crystal & space group & method & remark & result \\
\hline
Na₃MoO₄ & I4̄2m & LAK & another spin order may be lower & total spin moment per formula unit 1.00 μB \\
BaY2NiO5 & Immm & r2SCAN+U & - & total magnetic moment per formula unit 0.00 μB \\
jacobsite (Mn ferrite) & - & r2SCAN+U & - & magnetic moment 5.00 μB per formula unit \\
Cd₂P₃Cl & C2/c & r2SCAN+rVV10 & - & net magnetic moment per f.u. 0.00 μ_B \\
HfVCrC & P4/nmm & DFT-r2SCAN & - & total magnetic moment 0.00 μB/formula unit \\
RhRu & Pm-3m & optB88-vdW & another spin order may be lower & net magnetic moment 0.83 μB per formula unit \\
SnGe₅Si & P1̄ & DFT-r2SCAN & - & magnetic moment per formula unit 0.00 μB \\
Cr₂RhIr & P6₃/mmc & DFT-r2SCAN & - & magnetic moment per formula unit 0.00 μB \\
Sr₂MnPbTe₄ & P2/m & DFT-PBEsol & another spin order may be lower & magnetic moment 5.00 μB per formula unit \\
HfSnS₃ & Pnma & r2SCAN+rVV10 & - & total spin moment 0.00 μB per formula unit \\
Pt₄Be & I4/m & DFT-r2SCAN & - & total magnetic moment per formula unit 0.00 μB \\
Co₂PbF₁₀ & C2 & PBE+U & - & net magnetic moment 0.00 μB per formula unit \\
Ag₆V₂O₇ & P2/c & DFT-r2SCAN & - & total spin moment per formula unit 0.00 μB \\
Zr4AsP3 & P-6m2 & DFT-r2SCAN & - & total spin moment 0.00 μB per formula unit \\
TlBa₆Lu₂Ta₃O₁₈ & I4/m & HSEsol & - & net magnetic moment 0.00 μB per formula unit \\
Sr₄OsO₆Cl & P4/mmm & r2SCAN+rVV10 & - & total spin moment per formula unit 0.00 μB \\